Computed values

In6AsPS4 in C2/m
functional: DFT-HSE06
cell volume V: 539.0 Å³
number of formula units Z: 2
volume per atom: 22.46 Å³

CSi₃ in P3m1
functional: DFT-r2SCAN
volume of the unit cell (Z = 2): 118.0 Å³

cuprite dicopper oxide
functional: DFT (LDA)
conventional cell volume (6 atoms): 72.41 Å³
volume per atom: 12.07 Å³

CdAuAlSe₄ in R3m
functional: MACE-MPA-0 (machine-learned potential)
unit cell volume (hexagonal axes): 551.9 Å³
number of formula units Z: 3

BHfN₂Cl in I4̄m2
functional: DFT (LDA)
conventional cell volume: 130.3 Å³
number of atoms in the cell: 10

GdSi (gadolinium monosilicide) in Pnma
functional: HSEsol
volume of the conventional unit cell (Z = 4): 174.0 Å³

rutile tungsten(IV) oxide in P4₂/mnm
functional: HISS
cell volume V: 64.56 Å³
number of formula units Z: 2

NpB₁₂ (neptunium dodecaboride) in Fm3̄m
functional: DFT (LDA)
unit cell volume: 397.9 Å³
number of atoms in the cell: 52

In₂ScN₃ in P3̄m1
functional: PET-OMAD-S (machine-learned potential)
unit cell volume (6 atoms): 72.53 Å³
volume per atom: 12.09 Å³

BCl in P4₂/nmc
functional: rVV10
cell volume (16 atoms): 334.7 Å³
volume per atom: 20.92 Å³

PrYAl₄ in F4̄3m
functional: DFT-PBE
unit cell volume (24 atoms): 501.8 Å³

V2Mo3 in R-3m
functional: r²SCAN+SOC
volume of the conventional unit cell (hexagonal axes, 15 atoms): 219.2 Å³